DFT results

1. Ba2SrPbHf4O12 [I4/mmm, #139]: PBE volume of the conventional unit cell (Z = 2) 581.2 Å³, volume per atom 14.53 Å³
2. Au-Cu-In compound AuCu4In [F-43m, #216]: HSEsol cell volume V 333.3 Å³, number of formula units Z 4
3. TiSe2S [P21/m]: r²SCAN+rVV10 cell volume (8 atoms) 164.8 Å³
4. NaCu2PSe2S2 [Fmm2, #42]: r²SCANh cell volume V 651.6 Å³, number of atoms in the cell 32